When tetragonal Fe3Rh2Pd [P4/mmm] is calculated with DFT-r2SCAN (remark: metallic, and in good metals electrons carry most of the heat), the bulk/shear modulus ratio is 3.00, the longitudinal speed of sound is 5.38 km s⁻¹, the shear wave velocity is 2.58 km s⁻¹, the mean sound velocity vm is 2.91 km s⁻¹, the θD is 362 K and the minimum lattice thermal conductivity is 1.0 W/m-K. When monoclinic Ba4InI3 [P2/c] is calculated with r²SCAN+rVV10, the compression modulus is 18 GPa.